Calculated properties

trigonal La2O2S(0001) on high-temperature hexagonal BaAl2O4(0001) | r²SCAN+rVV10 | ideal work of separation (W_sep) 1.57 J m-2 | shortest distance across the interface 1.79 Å | interface dipole -0.108 eV
hexagonal CuAlO2(11-20) on hexagonal AlN(11-20) | r²SCAN+rVV10 | ideal work of separation (W_sep) 2.10 J m-2 | shortest distance across the interface 1.88 Å | interface dipole -0.04 eV
monoclinic V2Se9(110) on cubic ZnS(110) | r²SCAN+rVV10 | ideal work of separation (W_sep) 0.30 J m-2 | shortest distance across the interface 2.45 Å | interface dipole -0.36 eV
Pm-3m KMgF3(110) on P2/c GdTaO4(001) | r²SCAN+rVV10 | ideal work of separation (W_sep) 1.34 J m-2 | shortest distance across the interface 2.06 Å | interface dipole -0.633 eV
face-centered cubic Pd(110) on tetragonal MnIr(112) | r²SCAN+rVV10 | ideal work of separation (W_sep) 5.27 J m-2 | shortest distance across the interface 2.66 Å | contact potential difference Φ(Pd) − Φ(MnIr) 0.658 eV
trigonal SnS2(0001) on wurtzite-stannite Cu2HgSiS4(010) | r²SCAN+rVV10 | ideal work of separation (W_sep) 0.320 J m-2 | shortest distance across the interface 2.31 Å | interface dipole 0.185 eV
cubic CaS(100) on orthorhombic GdScO3(001) | r²SCAN+rVV10 | ideal work of separation (W_sep) 0.97 J m-2 | shortest distance across the interface 2.29 Å | interface dipole -0.57 eV
hexagonal TaS2(0001) on cuprite Cu2O(111) | r²SCAN+rVV10 (remark: this method failed a lab check: work of separation) | ideal work of separation (W_sep) 0.89 J m-2
LaPO4(001) (monazite structure) covered by Ta(110) | r²SCAN+rVV10 (remark: this method failed its lab check) | separation work 1.24 J m-2 | W_adh (upper limit 2 × metal surface energy) 1.24 J m-2 | θc 125 °
P63/mmc Ti(0001) on Fd-3m Pd13Te3(111) | r²SCAN+rVV10 | ideal work of separation (W_sep) 4.42 J m-2 | shortest distance across the interface 2.40 Å | contact potential difference Φ(Ti) − Φ(Pd13Te3) -0.13 eV
hexagonal AlB2(0001) on quartz-type AlAsO4(0001) | r²SCAN+rVV10 (remark: this method failed a lab check: work of separation) | ideal work of separation (W_sep) 1.13 J m-2
rhombohedral SnSb2Te4(0001) on trigonal Pd3P2S8(0001) | r²SCAN+rVV10 | ideal work of separation (W_sep) 0.0905 J m-2 | shortest distance across the interface 3.43 Å | interface dipole 0.0125 eV